| formula | symmetry | method | result |
|---|---|---|---|
| cubic SrSnO3 | Pm-3m | r2SCAN shifted to the HSE06 gap | direct absorption onset at α = 10 μm⁻¹ 5.42 eV; direct optical absorption coefficient α at λ = 589 nm 0.00 per μm; theoretical maximum power conversion efficiency of a 0.5 μm thick solar cell from direct absorption 0.0 % |
| PuSi | Pnma | DFT (r2SCAN) | formation energy -0.7 eV atom⁻¹ |